Calculated properties

[r²SCAN] KNa2VSe4 (I-42m): volume of the unit cell = 469.4 Å³, number of formula units Z = 2
[GGA-PBEsol] tetragonal CuGa2AsSe2 (#119): cell volume V = 262.9 Å³, number of formula units Z = 2, volume per atom = 21.91 Å³
[PET-OMat-S (machine-learned potential)] AuCdGe8 (Cmmm): volume of the conventional unit cell (Z = 2) = 433.9 Å³
[GGA-PBEsol] rhombohedral SiSn (#166): unit-cell volume (hexagonal axes, 12 atoms) = 320.3 Å³
[r2SCAN+SOC] β-Nb2C: volume of the unit cell = 126.4 Å³, number of atoms in the cell = 9
[HSE] orthorhombic Pb3MgSeTe3 (#38): unit-cell volume = 513.2 Å³, number of atoms in the cell = 16
[PBE+D3(BJ)] rhombohedral Sb2SSeTe (#160): unit cell volume (hexagonal axes) = 402.3 Å³, number of atoms in the cell = 15, volume per atom = 26.82 Å³
[GGA-PBEsol] tetragonal CoPt2 (#141): unit cell volume = 329.0 Å³, number of atoms in the cell = 24